r2SCAN gives Bi7TiV8O32 (P1) a conventional cell volume of 632.6 Å³ and a number of formula units Z of 1.
PBEsol predicts that α-MoB2 (P6/mmm) has a conventional cell volume of 25.92 Å³ and a number of formula units Z of 1.
r2SCAN predicts that Ni6RuPt5 (P4/mmm) has a conventional cell volume (12 atoms) of 154.8 Å³.
PBEsol gives Cs2SnGeBr3Cl3 (Pmmm) a conventional cell volume of 331.4 Å³ and a number of formula units Z of 1.
r2SCAN+rVV10 gives Bi2Se3 (C2/m) a conventional cell volume of 595.4 Å³ and a number of atoms in the cell of 20.
PBE gives GaAl6As7 (I-4m2) a conventional cell volume of 667.3 Å³, a number of atoms in the cell of 28 and a volume per atom of 23.83 Å³.
r2SCANh gives Li2MgGeO4 (Pmn21) a conventional cell volume of 170.2 Å³, a number of formula units Z of 2 and a volume per atom of 10.64 Å³.
r2SCAN gives CsCo2O4 (I-4) a conventional cell volume (14 atoms) of 268.1 Å³ and a volume per atom of 19.15 Å³.
RPBE predicts that Ru2MnGe (Fm-3m) has a conventional cell volume of 220.3 Å³, a number of atoms in the cell of 16 and a volume per atom of 13.77 Å³.
HSE06 predicts that Sc5Cu4Al (P4/mmm) has a conventional cell volume of 178.4 Å³ and a number of atoms in the cell of 10.
PBE predicts that VSi (Cmmm) has a conventional cell volume of 52.05 Å³ and a number of formula units Z of 2.
HISS predicts that Cu3AsS4 (P-43m) has a conventional cell volume of 145.9 Å³ and a number of formula units Z of 1.
r2SCAN gives Co4Ge (C2/c) (remark: doubtful) a conventional cell volume (Z = 4) of 227.2 Å³.
optB86b-vdW predicts that α-PbSnF4 (P4/nmm) has a conventional cell volume of 194.2 Å³ and a number of formula units Z of 2.
r2SCAN predicts that ScInBi2O6 (R3) has a conventional cell volume (hexagonal axes, Z = 3) of 424.8 Å³.
r2SCAN predicts that NiIr3O6 (P2/m) has a conventional cell volume of 109.7 Å³ and a number of atoms in the cell of 10.
r2SCAN+D3(BJ) predicts that SiGeS4 (P21) has a conventional cell volume of 282.9 Å³, a number of atoms in the cell of 12 and a volume per atom of 23.58 Å³.
r2SCAN+rVV10 gives BiIrO3 (P6322) a conventional cell volume (Z = 2) of 139.4 Å³.
PBE+U gives Au2VO3 (C2/c) a conventional cell volume (48 atoms) of 757.0 Å³ and a volume per atom of 15.77 Å³.
r2SCAN+rVV10 predicts that GaSnO(BO3) (Pnma) has a conventional cell volume (Z = 4) of 342.7 Å³ and a volume per atom of 12.24 Å³.
HSE06 predicts that WC-type NbN (P-6m2) has a conventional cell volume (2 atoms) of 21.27 Å³.
PBE gives CuCrF4 (Cmmm) a conventional cell volume of 153.7 Å³, a number of formula units Z of 2 and a volume per atom of 12.81 Å³.
r2SCANh gives La11In8Ga12VO48 (C2) a conventional cell volume of 2139 Å³ and a number of formula units Z of 2.
r2SCAN gives Pb2HfZrO6 (P4/mmm) a conventional cell volume of 142.5 Å³ and a number of formula units Z of 1.
r2SCAN gives SrTlIn3 (I4mm) a conventional cell volume of 299.7 Å³, a number of atoms in the cell of 10 and a volume per atom of 29.97 Å³.
MS1 gives Pb2Hg2SeTe3 (P-4m2) a conventional cell volume of 310.9 Å³, a number of formula units Z of 1 and a volume per atom of 38.86 Å³.
r2SCAN predicts that Y8C3N (R-3m) has a conventional cell volume (hexagonal axes, 36 atoms) of 812.5 Å³.
PET-OMAD-S (machine-learned potential) predicts that L10 PdPt has a conventional cell volume (Z = 1) of 29.42 Å³ and a volume per atom of 14.71 Å³.
EAM (force field) predicts that FePt (Pmma) has a conventional cell volume (4 atoms) of 50.77 Å³ and a volume per atom of 12.69 Å³.
MACE-MPA-0+D3(BJ) (machine-learned potential) predicts that KNbS2 (P-6m2) has a conventional cell volume (4 atoms) of 78.68 Å³.
HSE06+D3 predicts that CaAgTeCl (R-3m) has a conventional cell volume (hexagonal axes) of 631.7 Å³ and a number of formula units Z of 6.
PBE gives KCrS2 (Fd-3m) a conventional cell volume (64 atoms) of 1300 Å³ and a volume per atom of 20.31 Å³.